First-principles data

r2SCAN run on Cu2O(SeO4) (space group C2/m, No. 12) finished: magnetic moment = 0.00 μB per atom
r2SCAN run on PdAgAl2 (space group P4/mmm) finished: formation energy = -0.46 eV per atom
r²SCAN+U run on Mn3WO6 (space group R-3, No. 148) finished: shear modulus = 49 GPa, Young's modulus = 133 GPa
PBEsol run on Cu3SbTe4 (space group I-42m, No. 121), +3% equibiaxial strain in (001) finished: volume = 27.6 Å³ per atom
r2SCAN run on Co2UN2 (space group Cmcm, No. 63) finished: density = 10.18 g/cm³, energy above competing phases = 146 meV/atom, cohesive energy = 5.69 eV/atom, states at Fermi level = 0.59 per eV per atom
r2SCAN run on Ti6Fe5In2 (space group I4/mmm, No. 139) (remark: the magnetic order is undecided) finished: largest atomic moment = 2.60 μB, magnetisation = 0.23 T, size of the spin polarisation at Fermi level = 18 %, lead of parallel spins over the best other order = 1 meV per magnetic atom
r2SCAN run on Sr3CuNb2O9 (space group C2/m, No. 12) finished: bulk over shear modulus = 2.11, longitudinal sound speed = 6.48 km/s, transverse sound speed = 3.49 km/s, mean sound speed = 3.90 km/s, Debye temperature = 494 K, minimum lattice thermal conductivity = 1.4 W/(m K)
r²SCAN+U run on FeInTeO6 (space group P42nm, No. 102) finished: electron effective mass = 1.60 electron masses
r2SCAN run on CaNi2Ga9 (space group P6/mmm) finished: volume = 17.1 Å³ per atom
r²SCAN+rVV10 and r²SCAN run on bismuth oxyiodate (space group Pca21, No. 29) finished: elastic constant (C44) = 43.6 GPa, elastic constant (C55) = 35.2 GPa, elastic constant (C66) = 38.7 GPa
r²SCAN+SOC run on Sr3Rh8B6 (space group Fmmm, No. 69), p-type carriers (remark: The undoped crystal's own electrons and holes change the coefficient by 10 μV/K or more up to 10²¹ per cm³ at 300 K, up to 10²¹ at 600 K and up to 10²¹ at 900 K, and the second set's often at heavier doping and lower temperature too. Those values, of which some even have their sign reversed, hang on the overlap, and on giving electrons and holes the same relaxation time. r2SCAN can close a real gap. HSE06 gives these bands no gap) finished: Seebeck coefficient at 300 K (doping 1e+18 per cm³) = 2 μV/K, Seebeck coefficient at 300 K (doping 1e+19 per cm³) = 2 μV/K, Seebeck coefficient at 300 K (doping 1e+20 per cm³) = 2 μV/K, Seebeck coefficient at 300 K (doping 1e+21 per cm³) = -3 μV/K
r2SCAN run on KAgF2 (space group P63/mmc, No. 194), +1.5% equibiaxial strain in (11-20) finished: volume = 16.6 Å³ per atom
r2SCAN run on YFe2Al (space group Pmma, No. 51) (remark: the magnetic order is undecided) finished: largest atomic moment = 2.50 μB, magnetisation = 0.71 T, size of the spin polarisation at Fermi level = 9 %, lead of parallel spins over the best other order = 3 meV per magnetic atom
r2SCAN run on Ga5As2PS3 (space group Pmm2) finished: static dielectric constant = 10.8
PBEsol run on Ti2TaMoCo8 (space group Pmm2, No. 25) finished: lattice constant a = 4.645 Å, lattice constant b = 4.649 Å, lattice constant c = 6.576 Å
r²SCAN+SOC run on MgCd4Te5 (space group R3m), electrons finished: Seebeck coefficient at 600 K (doping 1e+18 per cm³) = -309 μV/K, Seebeck coefficient at 600 K (doping 1e+19 per cm³) = -136 μV/K, Seebeck coefficient at 600 K (doping 1e+20 per cm³) = -36 μV/K
r2SCAN run on Zr5Zn3 (space group Cmmm, No. 65) finished: states at the Fermi level per eV per atom of its element (Zr 4d) = 0.98, states at the Fermi level per eV per atom of its element (Zn 3d) = 0.014
r²SCAN+SOC run on Zr3Ru (space group Immm, No. 71) finished: volume = 20.1 Å³ per atom
r²SCAN+rVV10 run on K2MnU2Se6 (space group C2/m, No. 12) finished: states at the Fermi level per eV per atom of its element (Mn 3d) = 0.010, states at the Fermi level per eV per atom of its element (U 6d) = 0.066, states at the Fermi level per eV per atom of its element (U 5f) = 1.03, states at the Fermi level per eV per atom of its element (Se 4p) = 0.050
r2SCAN run on Mn7ZnN2 (space group P4/mmm, No. 123) finished: largest atomic moment = 3.89 μB, magnetisation = 1.11 T, size of the spin polarisation at Fermi level = 37 %
r2SCAN run on LuRhAl (space group Pnma, No. 62) finished: shear modulus = 40.2 GPa, Young's modulus = 109 GPa, Poisson ratio = 0.35, density = 9.29 g/cm³, hydrostatic bulk modulus = 123 GPa, universal anisotropy index = 0.90
r²SCAN with HSE06 band edges run on IrSc on top of Al2O3 (remark: a learned potential made the glass; doubtful) finished: hole barrier = 4.754 eV
r²SCAN shifted to the HSE06 gap run on Na2Li2PaS4 (space group C2/m, No. 12) finished: refractive index at 589 nm (at 13° from c) = 2.06, refractive index at 589 nm (at 16° from a) = 2.13, refractive index at 589 nm (along b) = 2.18
PBEsol run on AgZnVO4 (space group I-4), +0.8% biaxial strain in the (100) plane finished: lowest optical phonon at the zone centre (negative if imaginary) = 56.95 cm⁻¹